According to GFN1-xTB (tight binding), InGa₆As₇ (I4̄m2) has a unit cell volume (28 atoms) of 676.8 Å³ and a volume per atom of 24.17 Å³. At the EAM (force field) level, L12 Ni₃Fe (Pm3̄m) shows a unit cell volume of 41.47 Å³ and a number of atoms in the cell of 4. According to HISS, MgHg2BeTe4 (P-4m2) has a unit cell volume of 247.5 Å³ and a number of atoms in the cell of 8. According to TM, CrAg₃ (Pm3̄m) has a unit cell volume of 66.48 Å³ and a number of formula units Z of 1. According to DFT-r2SCAN, MgHg₃S₂Se₂ (R3̄m) has a unit cell volume (hexagonal axes) of 518.0 Å³ and a number of atoms in the cell of 24. At the DFT-r2SCAN level, TlAg₂S₂ (I4/mmm) shows a unit cell volume of 226.3 Å³ and a number of formula units Z of 2. At the PET-OMAD-S (machine-learned potential) level, W₆Ag (R3̄) shows a unit cell volume (hexagonal axes, 21 atoms) of 331.3 Å³. According to DFT-PBE, terbium metaborate (TbB₃O₆) (Ibam) has a unit cell volume of 404.8 Å³ and a number of atoms in the cell of 40. At the HSEsol level, Sr2Cu2BiSb (C2/m) shows a unit cell volume of 626.8 Å³ and a number of formula units Z of 4. According to PET-MAD-S 1.6 (machine-learned potential), KCuSe (P6₃/mmc) has a unit cell volume (6 atoms) of 145.6 Å³. At the MACE-MPA-0 (machine-learned potential) level, Cu₃BiS₄ (P4̄3m) shows a unit cell volume (8 atoms) of 163.9 Å³. According to DFT-r2SCAN, Sn₃C₅ (P4̄3m) has a unit cell volume (8 atoms) of 103.8 Å³. According to WC, Na₃In (Fm3̄m) has a unit cell volume of 461.3 Å³, a number of formula units Z of 4 and a volume per atom of 28.83 Å³. At the DFT-PBEsol level, yttrium monoaluminate (YAlO₃) (R3̄) shows a unit cell volume (hexagonal axes) of 335.8 Å³ and a number of formula units Z of 6. At the DFT-r2SCAN level, HfSiGe₅C₇ (Cm) shows a unit cell volume of 343.3 Å³, a number of formula units Z of 2 and a volume per atom of 12.26 Å³. According to DFT-PBEsol, barium carbodiimide (BaCN₂) (R3̄m) has a unit cell volume (hexagonal axes, Z = 3) of 238.7 Å³.